## NiCrB3 [Cmcm, No. 63]
r²SCAN results
energy above the ground-state hull: 6 meV per atom
E_coh per atom: 5.65 eV atom⁻¹
DOS(EF): 0.28 per eV per atom
bare electronic specific heat coefficient γ: 3.35 mJ/(mol K²)
theoretical density: 6.08 g cm⁻³

## Zr6Ge2Si [P-62m, No. 189]
r²SCAN results
energy above the ground-state hull: 20 meV per atom
E_coh per atom: 5.97 eV atom⁻¹
DOS(EF): 0.48 per eV per atom
bare electronic specific heat coefficient γ: 10.17 mJ/(mol K²)
theoretical density: 6.60 g cm⁻³

## Ti3ZrN [Pm-3m, No. 221]
r²SCAN results
energy above the ground-state hull: 137 meV per atom
E_coh per atom: 5.66 eV atom⁻¹
DOS(EF): 0.85 per eV per atom
bare electronic specific heat coefficient γ: 10.00 mJ/(mol K²)
theoretical density: 5.43 g cm⁻³

## InRh3Hf2 [P4/mmm, No. 123]
r²SCAN results
energy above the ground-state hull: 60 meV per atom
E_coh per atom: 6.08 eV atom⁻¹
DOS(EF): 0.54 per eV per atom
bare electronic specific heat coefficient γ: 7.62 mJ/(mol K²)
theoretical density: 12.65 g cm⁻³
DFT+SOC formation energy: -0.841 eV atom⁻¹

## Ag3PdBr2Cl6 [C2/m]
r²SCAN results
energy above the ground-state hull: 26 meV per atom
E_coh per atom: 2.46 eV atom⁻¹
DOS(EF): 0.56 per eV per atom
bare electronic specific heat coefficient γ: 15.8 mJ/(mol K²)
theoretical density: 4.64 g cm⁻³

## Bi2PdMg2 [Ibam, No. 72]
r²SCAN results
energy above the ground-state hull: 67 meV per atom
E_coh per atom: 2.76 eV atom⁻¹
DOS(EF): 0.42 per eV per atom
bare electronic specific heat coefficient γ: 4.95 mJ/(mol K²)
theoretical density: 7.88 g cm⁻³
DFT+SOC formation energy: -0.330 eV atom⁻¹

## La4P3S [Cmmm]
r2SCAN+rVV10 results
energy above the ground-state hull: 2 meV per atom
E_coh per atom: 5.86 eV atom⁻¹
DOS(EF): 0.24 per eV per atom
bare electronic specific heat coefficient γ: 4.56 mJ/(mol K²)
theoretical density: 5.22 g cm⁻³

## Au5Al [Cmmm]
r²SCAN results
energy above the ground-state hull: 43 meV per atom
E_coh per atom: 3.58 eV atom⁻¹
DOS(EF): 0.27 per eV per atom
bare electronic specific heat coefficient γ: 3.90 mJ/(mol K²)
theoretical density: 16.46 g cm⁻³
DFT+SOC formation energy: -0.145 eV atom⁻¹

## Ga2Zn4Sr3 [C2/m, No. 12]
r²SCAN results
energy above the ground-state hull: 6 meV per atom
E_coh per atom: 2.24 eV atom⁻¹
DOS(EF): 0.58 per eV per atom
bare electronic specific heat coefficient γ: 12.42 mJ/(mol K²)
theoretical density: 4.92 g cm⁻³

## Y3As2S [P-3m1, No. 164]
r²SCAN results
energy above the ground-state hull: 13 meV per atom
E_coh per atom: 5.51 eV atom⁻¹
DOS(EF): 0.25 per eV per atom
bare electronic specific heat coefficient γ: 3.54 mJ/(mol K²)
theoretical density: 5.28 g cm⁻³

## GaZnAgCu [F-43m, No. 216]
r²SCAN results
energy above the ground-state hull: 121 meV per atom
E_coh per atom: 2.74 eV atom⁻¹
DOS(EF): 0.19 per eV per atom
bare electronic specific heat coefficient γ: 1.76 mJ/(mol K²)
theoretical density: 8.80 g cm⁻³

## Zn3Cu2Pt [P-3m1, No. 164]
r²SCAN results
energy above the ground-state hull: 21 meV per atom
E_coh per atom: 3.27 eV atom⁻¹
DOS(EF): 0.27 per eV per atom
bare electronic specific heat coefficient γ: 3.84 mJ/(mol K²)
theoretical density: 10.92 g cm⁻³
DFT+SOC formation energy: -0.273 eV atom⁻¹

## Hf3MnFe2 [P4/mmm]
r²SCAN results
energy above the ground-state hull: 86 meV per atom
E_coh per atom: 5.36 eV atom⁻¹
DOS(EF): 0.67 per eV per atom
bare electronic specific heat coefficient γ: 9.42 mJ/(mol K²)
theoretical density: 12.12 g cm⁻³
DFT+SOC formation energy: -0.102 eV atom⁻¹

## Rh3Ba2 [Fdd2, No. 43]
r²SCAN results
energy above the ground-state hull: 37 meV per atom
E_coh per atom: 4.24 eV atom⁻¹
DOS(EF): 0.91 per eV per atom
bare electronic specific heat coefficient γ: 10.75 mJ/(mol K²)
theoretical density: 7.92 g cm⁻³

## Al2Au4Ag5 [P2/m, No. 10]
r²SCAN results
energy above the ground-state hull: 42 meV per atom
E_coh per atom: 3.35 eV atom⁻¹
DOS(EF): 0.25 per eV per atom
bare electronic specific heat coefficient γ: 6.6 mJ/(mol K²)
theoretical density: 12.04 g cm⁻³
DFT+SOC formation energy: -0.159 eV atom⁻¹

## Au6Sr2Si [Fm-3m, No. 225]
r²SCAN results
energy above the ground-state hull: 67 meV per atom
E_coh per atom: 3.75 eV atom⁻¹
DOS(EF): 0.33 per eV per atom
bare electronic specific heat coefficient γ: 7.11 mJ/(mol K²)
theoretical density: 11.8 g cm⁻³
DFT+SOC formation energy: -0.543 eV atom⁻¹

## Pt4Sc4La5 [I4/m, No. 87]
r²SCAN results
energy above the ground-state hull: 105 meV per atom
E_coh per atom: 5.31 eV atom⁻¹
DOS(EF): 1.04 per eV per atom
bare electronic specific heat coefficient γ: 31.9 mJ/(mol K²)
theoretical density: 8.18 g cm⁻³
DFT+SOC formation energy: -0.805 eV atom⁻¹

## GaNi6Zr2 [P-3m1, No. 164]
r²SCAN results
energy above the ground-state hull: 68 meV per atom
E_coh per atom: 5.10 eV atom⁻¹
DOS(EF): 0.54 per eV per atom
bare electronic specific heat coefficient γ: 11.34 mJ/(mol K²)
theoretical density: 8.39 g cm⁻³

## Au6Ca5Si4 [Cm, No. 8]
r²SCAN results
energy above the ground-state hull: 5 meV per atom
E_coh per atom: 4.06 eV atom⁻¹
DOS(EF): 0.38 per eV per atom
bare electronic specific heat coefficient γ: 13.5 mJ/(mol K²)
theoretical density: 8.06 g cm⁻³
DFT+SOC formation energy: -0.770 eV atom⁻¹

## Cr3V9B8 [P2/m, No. 10]
r²SCAN results
energy above the ground-state hull: 15 meV per atom
E_coh per atom: 5.84 eV atom⁻¹
DOS(EF): 0.33 per eV per atom
bare electronic specific heat coefficient γ: 15.6 mJ/(mol K²)
theoretical density: 6.12 g cm⁻³

## Al5Cu4Fe [P4/mmm, No. 123]
r²SCAN results
energy above the ground-state hull: 35 meV per atom
E_coh per atom: 4.04 eV atom⁻¹
DOS(EF): 0.20 per eV per atom
bare electronic specific heat coefficient γ: 4.6 mJ/(mol K²)
theoretical density: 5.84 g cm⁻³

## Hf2V4Ga3N3 [C2/c]
r²SCAN results
energy above the ground-state hull: 0.0 meV per atom
E_coh per atom: 5.57 eV atom⁻¹
DOS(EF): 0.41 per eV per atom
bare electronic specific heat coefficient γ: 11.6 mJ/(mol K²)
theoretical density: 8.81 g cm⁻³
DFT+SOC formation energy: -1.041 eV atom⁻¹

## Pt2BaAs2 [C2/m, No. 12]
r²SCAN results
energy above the ground-state hull: 92 meV per atom
E_coh per atom: 4.65 eV atom⁻¹
DOS(EF): 0.56 per eV per atom
bare electronic specific heat coefficient γ: 6.65 mJ/(mol K²)
theoretical density: 9.81 g cm⁻³
DFT+SOC formation energy: -0.799 eV atom⁻¹

## FeVTa6 [I4/mmm, No. 139]
r²SCAN results
energy above the ground-state hull: 74 meV per atom
E_coh per atom: 7.12 eV atom⁻¹
DOS(EF): 0.83 per eV per atom
bare electronic specific heat coefficient γ: 15.76 mJ/(mol K²)
theoretical density: 14.92 g cm⁻³
DFT+SOC formation energy: 0.008 eV atom⁻¹